| Crystal | Symmetry | Theory | Result |
|---|---|---|---|
| La$_{3}$TaPd$_{12}$ intermetallic | No. 123 | DFT (r2SCAN) | density of states at the Fermi energy including spin-orbit interaction 0.16 per eV per atom |
| nickel plutonium hafnium sulfide NiPu$_{2}$HfS$_{5}$ | No. 36 | DFT (r2SCAN) | density of states at the Fermi energy including spin-orbit interaction 0.22 per eV per atom |
| BaPtGaSn$_{2}$ intermetallic | No. 107 | DFT (r2SCAN) | density of states at the Fermi energy including spin-orbit interaction 0.31 per eV per atom |
| MgRu2Sb2 | I4/mmm | DFT (r2SCAN) | density of states at the Fermi energy including spin-orbit interaction 0.37 per eV per atom |
| Mg2IrCu3 | R-3m | DFT (r2SCAN) | density of states at the Fermi energy including spin-orbit interaction 0.43 per eV per atom; cohesive energy with SOC 3.79 eV atom⁻¹ |
| tantalum nickel sulfide | No. 63 | r2SCAN+rVV10 | density of states at the Fermi energy including spin-orbit interaction 0.09 per eV per atom; cohesive energy with SOC 5.55 eV atom⁻¹ |
| Mg$_{2}$Pt$_{2}$Zn$_{3}$ intermetallic | No. 12 | DFT (r2SCAN) | density of states at the Fermi energy including spin-orbit interaction 0.22 per eV per atom; cohesive energy with SOC 3.13 eV atom⁻¹ |
| uranium scandium antimonide U$_{3}$ScSb$_{5}$ | No. 193 | r2SCAN+rVV10 | density of states at the Fermi energy including spin-orbit interaction 0.65 per eV per atom |
| MoPt$_{5}$Zn$_{4}$ intermetallic | No. 123 | DFT (r2SCAN) | density of states at the Fermi energy including spin-orbit interaction 0.32 per eV per atom |
| francium zinc fluoride Fr$_{3}$ZnF$_{6}$ | No. 225 | DFT (r2SCAN) | density of states at the Fermi energy including spin-orbit interaction 0.34 per eV per atom |
| yttrium iron iridium silicide Y$_{2}$FeIr$_{4}$Si$_{3}$ | No. 115 | DFT (r2SCAN) | density of states at the Fermi energy including spin-orbit interaction 0.48 per eV per atom; cohesive energy with SOC 6.24 eV atom⁻¹ |
| K3In2Bi2 | Immm | r2SCAN+rVV10 | density of states at the Fermi energy including spin-orbit interaction 0.24 per eV per atom |
| TaV3Mn4 | Pmmm | DFT (r2SCAN) | density of states at the Fermi energy including spin-orbit interaction 0.56 per eV per atom; cohesive energy with SOC 4.44 eV atom⁻¹ |
| ytterbium copper tungsten oxide YbCuW$_{2}$O$_{8}$ | No. 13 | DFT (r2SCAN) | density of states at the Fermi energy including spin-orbit interaction 0.55 per eV per atom |
| BaCaAu$_{2}$Al$_{2}$ intermetallic | No. 164 | DFT (r2SCAN) | density of states at the Fermi energy including spin-orbit interaction 0.73 per eV per atom |
| Ir$_{3}$Zn$_{5}$ intermetallic | No. 65 | DFT (r2SCAN) | density of states at the Fermi energy including spin-orbit interaction 0.37 per eV per atom; cohesive energy with SOC 3.53 eV atom⁻¹ |